First-principles data

Task: estimate the GGA-PBEsol result for Cd substituting for Pd (site 2 of 3) in Pd3Cu3In2 (Pmmm) (1 in 12).
Answer: ΔE$_{sub}$ 1.5 eV

Q: What does rVV10 give for a Cd$_{Zn}$ center (site 1 of 2) in Sn$_3$ZnO$_4$ (Amm2) (1 in 4)?
A: The ΔE$_{sub}$ is 0.4 eV.

Task: estimate the GGA-PBEsol result for an In$_{Ge}$ center (next to 1 Al and 3 Ge) in AlGeP (P3m1) (1 in 8).
Answer: ΔE$_{sub}$ 1.1 eV

Q: What does r²SCAN give for a P$_{As}$ center in Sc$_4$AsSe$_3$ (I4/mmm) (1 in 4)?
A: The ΔE$_{sub}$ is -0.3 eV.